Computed values

monoclinic Mg4Mn5Te3O18 (C2/c, monoclinic) by HSE06 hybrid DFT → theoretical energy gap 2.62 eV
rhombohedral Ag3Bi3TiSe8 (R-3m, rhombohedral) by r2SCAN+rVV10 and r2SCAN → ν of the strongest IR band 54 cm-1, infrared intensity I_IR of the strongest IR-active phonon 4527 km/mol, IR intensity summed over all modes 11014 km/mol, max. polar LO freq. 213 cm-1
rhombohedral TlAsF6 (R-3, rhombohedral), conduction electrons by r2SCAN with spin–orbit coupling → Seebeck coefficient (1e+18 cm⁻³ doping, 600 K) -673 uV/K, Seebeck coefficient (1e+19 cm⁻³ doping, 600 K) -475 uV/K, Seebeck coefficient (1e+20 cm⁻³ doping, 600 K) -280 uV/K, Seebeck coefficient (1e+21 cm⁻³ doping, 600 K) -113 uV/K
monoclinic FeRu3Ir4 (C2/m, monoclinic) by r2SCAN with spin–orbit coupling → Fe orbital moment for magnetization along the b axis 0.078 μ_B
monoclinic Ba3NS (C2/c, monoclinic) by r2SCAN+rVV10 shifted to the HSE06 gap → theoretical absorption threshold measured from the band-gap energy 0.29 eV, absorption threshold for vertical transitions at α = 10 μm⁻¹ 0.69 eV, α_dir(589 nm) 21 per μm, ideal solar cell efficiency for a 0.5 μm thick absorber with direct absorption only 0.8 %
R-3c InF3(0001) on P-3m1 La2O3(0001) by r2SCAN+rVV10 with HSE06 band edges → valence band discontinuity ΔE_v (positive if higher in the film) -3.99 eV, conduction band discontinuity ΔE_c (positive if higher in the film) -2.83 eV
ilmenite-type MgSnO3 (R-3), Mn on Sn's site by r2SCAN with HSE06 band edges → PL band width W(300 K) for electron capture by the +1 state 0.58 eV
tetragonal ScFe2B2 (I4/mmm, tetragonal) by r2SCAN meta-GGA → R at λ = 450 nm 53 %, R at λ = 550 nm 55 %, R at λ = 633 nm 59 %, R at λ = 650 nm 59 %
tetragonal Co4Ni16OsPt19 (I4/m, tetragonal) by r2SCAN meta-GGA → ρ_calc 16.00 g/cm³, energy above the convex hull of competing phases 23 meV/atom, cohesive energy of the solid 5.34 eV per atom, DOS at the Fermi level 0.89 per eV per atom
AgSn2 (I4/mcm) by r2SCAN meta-GGA → R at λ = 450 nm 75 %, R at λ = 550 nm 76 %, R at λ = 633 nm 78 %, R at λ = 650 nm 78 %
trigonal Rb2PdPoO6 (P-3m1, trigonal) by r2SCAN meta-GGA → nearest-neighbour Pd–O distance 2.02 angstrom, nearest-neighbour Po–O distance 2.08 angstrom, nearest-neighbour Rb–O distance 3.01 angstrom
trigonal SrCa2O3 (P-3m1, trigonal), oxygen-site vacancy, site multiplicity 1, Wyckoff letter b, coordinates 0, 0, 0.5 by DD-RSH-CAM (remark: further charges may be stable) → double donor level (+1/+2) above E_v 3.26 eV, double donor level (+1/+2) below E_c 3.40 eV, donor level (0/+1) above E_v 4.88 eV, donor level (0/+1) below E_c 1.77 eV